First-principles data

AlN$_{2}$Ni$_{6}$Tl in P4/mmm, #123 by MACE-MPA-0 (machine-learned potential) => unit cell volume 113.9 Å³, number of atoms in the cell 10
In2AlN2As in Imm2 by PBEsol => unit-cell volume (Z = 2) 205.4 Å³
Ga3AlP4 in I-42m by HSE06 => volume of the conventional unit cell (16 atoms) 326.9 Å³
YRu3AlSi in P63/mmc by PBE => unit cell volume (Z = 2) 199.3 Å³, volume per atom 16.61 Å³
Rb2SrPbBr6 in P21/c by PBE => volume of the conventional unit cell 799.0 Å³, number of atoms in the cell 20
N$_{6}$WZr$_{3}$ in Cmc2$_{1}$, #36 by r²SCAN => unit-cell volume 500.0 Å³, number of atoms in the cell 40
SrCuScSe3 in Cmcm by HSE06 => volume of the unit cell 547.2 Å³, number of formula units Z 4
Al$_{4}$FeMn$_{3}$ in P4/mmm, #123 by r²SCAN => unit cell volume (8 atoms) 104.1 Å³
AsO$_{6}$SbZn in P312, #149 by HSE06 => volume of the unit cell (9 atoms) 97.47 Å³, volume per atom 10.83 Å³
anatase-type zirconium(IV) oxide by r²SCAN => unit-cell volume (12 atoms) 172.3 Å³
C$_{2}$Lu$_{3}$ in P$\bar{3}$m1, #164 by r2SCAN+SOC => volume of the conventional unit cell (Z = 1) 94.36 Å³, volume per atom 18.87 Å³
SSeZr in P2/m, #10 by r2SCAN+rVV10 => unit cell volume 581.4 Å³, number of atoms in the cell 18
I$_{5}$In$_{7}$Te$_{8}$ in P1, #1 by r2SCAN+rVV10 => unit cell volume 770.4 Å³, number of formula units Z 1, volume per atom 38.52 Å³
Ge2Si17 in R3 by HSE06 => unit cell volume (hexagonal axes) 2322 Å³, number of atoms in the cell 114
KN$_{6}$W$_{4}$ in Pmm2, #25 by r²SCAN => conventional cell volume 279.8 Å³, number of formula units Z 2
gadolinium(III) hydride (GdH$_{3}$) in P6$_{3}$/mmc, #194 by MACE-MPA-0 (machine-learned potential) => conventional cell volume (8 atoms) 79.14 Å³
CN$_{2}$Sc$_{6}$ in C2/m, #12 by PBEsol => cell volume 288.6 Å³, number of formula units Z 2, volume per atom 16.03 Å³
sulfur(II) chloride (SCl$_{2}$) in P2$_{1}$, #4 by r2SCAN+D4 => volume of the unit cell (6 atoms) 160.5 Å³
IrS$_{6}$Sr$_{2}$Ti in I4/m, #87 by PW91 => unit cell volume (Z = 2) 420.7 Å³
In$_{4}$Pb in P$\bar{3}$m1, #164 by r²SCAN => conventional cell volume (5 atoms) 137.7 Å³
BaMg6Zn4 in P-6m2 by PBEsol => conventional cell volume 235.3 Å³, number of formula units Z 1
F$_{5}$HHfK$_{2}$ in Amm2, #38 by PBEsol => cell volume V (Z = 2) 238.2 Å³
AlC$_{6}$O$_{2}$Sc$_{5}$Zr$_{2}$ in I4/mmm, #139 by r²SCAN => volume of the conventional unit cell (32 atoms) 387.8 Å³
AlB$_{3}$N$_{4}$ in Pmm2, #25 by PBE+D3(BJ) => unit cell volume (8 atoms) 78.75 Å³, volume per atom 9.844 Å³